Calculated properties

TlAgCeCl6 in P-31c
functional: r2SCAN+rVV10
average Bader volume of Tl: 31.7 Å3
average Bader volume of Ag: 19.0 Å3
average Bader volume of Ce: 17.8 Å3
average Bader volume of Cl: 33.3 Å3

P3 Si1 Te4 Y8 in R-3m
functional: r2SCAN+rVV10
average Bader volume of Y: 16.1 Å3
average Bader volume of Si: 34.1 Å3
average Bader volume of P: 32.0 Å3
average Bader volume of Te: 39.4 Å3

Nb1 Sn2 in Fddd
functional: r2SCAN
average Bader volume of Nb: 16.9 Å3
average Bader volume of Sn: 25.4 Å3

Sr2AgRhO5 in Cmcm
functional: r2SCAN
average Bader volume of Ag: 16.4 Å3
average Bader volume of Sr: 15.1 Å3
average Bader volume of Rh: 11.2 Å3
average Bader volume of O: 12.1 Å3

Br12 Ca4 Cs1 Li3 in Im-3
functional: r2SCAN+rVV10
average Bader volume of Cs: 36.9 Å3
average Bader volume of Li: 4.7 Å3
average Bader volume of Ca: 13.6 Å3
average Bader volume of Br: 41.2 Å3

Cu4 Ni1 Zn4 in I4/mmm
functional: r2SCAN
average Bader volume of Ni: 12.0 Å3
average Bader volume of Cu: 12.1 Å3
average Bader volume of Zn: 12.4 Å3

C9H16DyNaO9 in P-1
functional: r2SCAN+rVV10
average Bader volume of Na: 8.1 Å3
average Bader volume of Dy: 12.6 Å3
average Bader volume of H: 6.1 Å3
average Bader volume of C: 7.9 Å3
average Bader volume of O: 15.3 Å3

Br3 F1 Rb4 in P2/c
functional: r2SCAN+rVV10
average Bader volume of Rb: 29.1 Å3
average Bader volume of Br: 46.9 Å3
average Bader volume of F: 22.7 Å3

Fe1 Rh1 V1 Zn1 in F-43m
functional: r2SCAN
average Bader volume of V: 9.8 Å3
average Bader volume of Fe: 12.4 Å3
average Bader volume of Rh: 17.5 Å3
average Bader volume of Zn: 11.4 Å3

Al2 Ni1 Zr1 in Cmcm
functional: r2SCAN
average Bader volume of Zr: 15.3 Å3
average Bader volume of Ni: 24.6 Å3
average Bader volume of Al: 11.3 Å3

Co1 Ru1 Sn1 Zr1 in F-43m
functional: r2SCAN
average Bader volume of Zr: 13.0 Å3
average Bader volume of Co: 14.1 Å3
average Bader volume of Ru: 19.8 Å3
average Bader volume of Sn: 18.0 Å3

Ba4 F17 La3 in P1
functional: r2SCAN
average Bader volume of Ba: 23.3 Å3
average Bader volume of La: 17.1 Å3
average Bader volume of F: 14.6 Å3

Ge2 Hf3 Mn3 Si1 in P-62m
functional: r2SCAN
average Bader volume of Hf: 14.6 Å3
average Bader volume of Mn: 13.7 Å3
average Bader volume of Ge: 21.4 Å3
average Bader volume of Si: 18.1 Å3

Ag8 Au2 Ga1 in C2/m
functional: r2SCAN
average Bader volume of Ag: 16.8 Å3
average Bader volume of Au: 19.5 Å3
average Bader volume of Ga: 15.6 Å3

Ga1 Rh1 Ti2 in F-43m
functional: r2SCAN
average Bader volume of Ti: 11.2 Å3
average Bader volume of Rh: 21.6 Å3
average Bader volume of Ga: 15.9 Å3

In1 Sc2 Zr5 in Amm2
functional: r2SCAN
average Bader volume of Sc: 13.8 Å3
average Bader volume of Zr: 25.6 Å3
average Bader volume of In: 30.7 Å3

CoHPO3·H2O in Pca21
functional: r2SCAN+U+rVV10
average Bader volume of Co: 9.2 Å3
average Bader volume of H: 4.4 Å3
average Bader volume of P: 3.6 Å3
average Bader volume of O: 15.2 Å3

Br5 Fr2 Na3 in C2/m
functional: r2SCAN+rVV10
average Bader volume of Fr: 43.4 Å3
average Bader volume of Na: 10.3 Å3
average Bader volume of Br: 45.7 Å3

Cu2 Sn2 Sr1 in C2/m
functional: r2SCAN
average Bader volume of Sr: 19.8 Å3
average Bader volume of Cu: 17.2 Å3
average Bader volume of Sn: 28.7 Å3

K2 Np3 O12 Sc1 in C2/m
functional: r2SCAN+U
average Bader volume of K: 24.1 Å3
average Bader volume of Sc: 8.4 Å3
average Bader volume of Np: 13.8 Å3
average Bader volume of O: 17.1 Å3

B2 Ni8 Si1 in C2/m
functional: r2SCAN
average Bader volume of Ni: 10.2 Å3
average Bader volume of Si: 10.9 Å3
average Bader volume of B: 7.1 Å3

Ga2 Pb1 S2 Se2 in Cccm
functional: r2SCAN+rVV10
average Bader volume of Pb: 25.0 Å3
average Bader volume of Ga: 12.9 Å3
average Bader volume of Se: 31.3 Å3
average Bader volume of S: 28.5 Å3

Ag2 Mg1 Zr1 in Fm-3m
functional: r2SCAN
average Bader volume of Mg: 6.2 Å3
average Bader volume of Zr: 16.0 Å3
average Bader volume of Ag: 26.8 Å3

Ba1 Pd2 Si1 in Pmmn
functional: r2SCAN
average Bader volume of Ba: 28.3 Å3
average Bader volume of Pd: 22.2 Å3
average Bader volume of Si: 18.9 Å3